orthorhombic intermetallic Sc$_3$Au$_2$Sn [Cmmm] / DFT-r2SCAN / ⟨V$_{Bader}$⟩(Sc): 11.6 Å^3 / ⟨V$_{Bader}$⟩(Au): 28.9 Å^3 / ⟨V$_{Bader}$⟩(Sn): 29.9 Å^3
rhombohedral lithium strontium gold oxide LiSr$_3$AuO$_6$ [R$\bar{3}$c] / DFT-r2SCAN / ⟨V$_{Bader}$⟩(Li): 3.5 Å^3 / ⟨V$_{Bader}$⟩(Sr): 16.2 Å^3 / ⟨V$_{Bader}$⟩(Au): 11.5 Å^3 / ⟨V$_{Bader}$⟩(O): 14.6 Å^3
triclinic CsPdHBr$_6$ [P$\bar{1}$] / r2SCAN+rVV10 / ⟨V$_{Bader}$⟩(Cs): 38.1 Å^3 / ⟨V$_{Bader}$⟩(Pd): 14.3 Å^3 / ⟨V$_{Bader}$⟩(H): 3.4 Å^3 / ⟨V$_{Bader}$⟩(Br): 34.4 Å^3
rhombohedral potassium lanthanum actinium selenide K$_4$La$_3$AcSe$_8$ [R$\bar{3}$m] / r2SCAN+rVV10 / ⟨V$_{Bader}$⟩(K): 21.9 Å^3 / ⟨V$_{Bader}$⟩(La): 22.5 Å^3 / ⟨V$_{Bader}$⟩(Ac): 25.7 Å^3 / ⟨V$_{Bader}$⟩(Se): 42.1 Å^3